Calculations on intermetallic Y10FeAl3 (P6_3/mmc) with r²SCAN yield a volume of the unit cell of 767.2 Å³ and a number of formula units Z of 2.

With GGA-PBE, we obtain for W2Ti2C3N (Fmm2) a volume of the unit cell of 337.2 Å³ and a number of formula units Z of 4.

With r²SCAN+rVV10, we obtain for silver indium tin selenide (AgInSnSe4) (I-4) a volume of the unit cell of 397.5 Å³ and a number of atoms in the cell of 14.

With r²SCAN, we obtain for silver copper sulfide (AgCu4S4) (P-3m1) a volume of the unit cell of 151.4 Å³ and a number of atoms in the cell of 9.

Calculations on strontium hafnium oxide (SrHf3O6) (P4/mmm) with GGA-PBEsol yield a volume of the unit cell of 134.9 Å³ and a number of atoms in the cell of 10.

With GGA-PBEsol, we obtain for potassium gold chloride (K5AuCl4) (C2/m) a volume of the unit cell (Z = 2) of 630.8 Å³ and a volume per atom of 31.54 Å³.

With PET-OMat-S (machine-learned potential), we obtain for cobalt lithium germanide (Co2LiGe) (Fm-3m) a volume of the unit cell of 176.3 Å³ and a number of formula units Z of 4.

With GGA-PBE, we obtain for In3PNSb (Imm2) a volume of the unit cell of 304.0 Å³ and a number of formula units Z of 2.

With PBE+D3(BJ), we obtain for VSeS (P-6m2) a volume of the unit cell of 214.4 Å³, a number of formula units Z of 4 and a volume per atom of 17.87 Å³.

With r²SCAN, we obtain for apatite-type Gd5Si3O12N a volume of the unit cell (Z = 2) of 538.0 Å³.

With DFT-LDA, we obtain for Mg2Ge2AsP3 (C2) a volume of the unit cell of 352.8 Å³ and a number of formula units Z of 2.

Calculations on VNi15Al4 (P4/m) with r²SCAN yield a volume of the unit cell (Z = 1) of 218.2 Å³.

Calculations on NbTaCN (Pmn2_1) with PET-OMat-S (machine-learned potential) yield a volume of the unit cell of 90.57 Å³, a number of formula units Z of 2 and a volume per atom of 11.32 Å³.

With r²SCAN, we obtain for nickel aluminum silicide (Ni2Al3Si) (P4/nmm) a volume of the unit cell of 172.6 Å³ and a number of atoms in the cell of 12.

With r²SCAN, we obtain for Ir3Se8 (R-3) a volume of the unit cell (hexagonal axes) of 653.4 Å³ and a number of atoms in the cell of 33.

Calculations on Ca3AsBr3 (Pm-3m) with PET-MAD-S 1.6 (machine-learned potential) yield a volume of the unit cell of 208.0 Å³, a number of formula units Z of 1 and a volume per atom of 29.71 Å³.

With r²SCAN, we obtain for manganese indium silicide (MnInSi) (Pnma) a volume of the unit cell (12 atoms) of 179.5 Å³.

With r²SCAN, we obtain for Al4As3P (P-43m) a volume of the unit cell of 177.9 Å³ and a number of atoms in the cell of 8.

With PET-OMat-S (machine-learned potential), we obtain for Sc3Cu2Al (P4/mmm) a volume of the unit cell (Z = 1) of 107.8 Å³ and a volume per atom of 17.96 Å³.

With r²SCAN, we obtain for In4B2Sb3As3 (P-4m2) a volume of the unit cell of 310.1 Å³ and a number of atoms in the cell of 12.

With optB88-vdW, we obtain for ZrMo2O8 (P-3m1) (remark: doubtful: it relaxed to a cell whose proportions differ from the given one's by over 8%) a volume of the unit cell of 163.1 Å³ and a number of formula units Z of 1.

Calculations on Zn4CdLi3Pd4Ba4 (R3m) with BEEF-vdW yield a volume of the unit cell (hexagonal axes, 48 atoms) of 1255 Å³.

Calculations on B2 ruthenium aluminide with r²SCAN yield a volume of the unit cell (2 atoms) of 26.52 Å³.

With GGA-PBEsol, we obtain for cesium potassium gold antimonide (CsK3Au2Sb2) (Pm) a volume of the unit cell of 278.5 Å³, a number of formula units Z of 1 and a volume per atom of 34.82 Å³.